Within r2SCAN, orthorhombic copper iridium oxide (Cu6IrO8) [No. 71] is found to have a largest atomic magnetic moment of 0.68 μB, a magnetization of 0.07 T and an absolute spin polarisation at the Fermi level of 76 %.

Within r2SCAN+rVV10, Cs2CeCl8 [C2/m] is found to have a smallest chlorine–chlorine separation d_min of 2.03 angstrom, a shortest Ce–Cl distance of 2.59 angstrom and a shortest Cs–Cl distance of 3.49 angstrom.

Within r2SCAN+rVV10, monoclinic C2H8NBr [No. 11] is found to have a convex hull distance ΔE_hull of 47 meV per atom, an atomization energy per atom of 3.73 eV per atom and a volumetric mass density of 1.87 g cm⁻³.

Cu3Ga3SiSe8 [P-4] was studied in r2SCAN (remark: without LO-TO splitting), where its highest-frequency Γ mode without LO–TO splitting equals 417 cm⁻¹.

Hg7S2Se3Te2 [R3m] was studied in HSEsol+SOC (remark: doubtful: the gap is so narrow that the bands may be crossed or inverted), where its calculated E_g^dir equals 0.046 eV.

Within r2SCAN, hexagonal Ta2SiC [No. 194] is found to have an unscreened plasma energy of the conduction electrons of 4.51 eV, an unscreened plasma energy (minimum over polarisation directions) of 4.12 eV, a lowest plasmon energy ħω_pl of 21.53 eV, a solar energy absorption of an opaque layer of 43 %, a daylight transmittance of a 10 nm film of 17 % and a spectral width of the hyperbolic regime of 0.00 eV.

Within r2SCAN, tetragonal intermetallic AlCdPt2In2 [No. 115] is found to have an atomic volume of 21 Å^3/atom.

Within HSE06, orthorhombic RaBiO2Br [No. 63] is found to have a calculated E_g^dir of 4.12 eV, a calculated E_g^SOC of 3.82 eV and a calculated SOC-corrected minimum direct gap of 3.86 eV.

Within r2SCAN + spin-orbit coupling, trigonal sodium cadmium aluminum chloride (NaCdAlCl6) [No. 149] is found to have a r2SCAN band gap with spin-orbit coupling of 4.91 eV.

rhombohedral intermetallic SrRhPd2Ga4 [No. 166] was studied in r2SCAN, where its atomic volume equals 18 Å^3/atom.

rhombohedral ordered Mg0.5Hg0.5S(11-20) [No. 166] (t_film = 7.9 Å) was studied in PBEsol, where its surface energy equals 0.3 J m⁻².

Within B1WC, YAgO2 [C2/m] is found to have a calculated bandgap energy of 3.7 eV.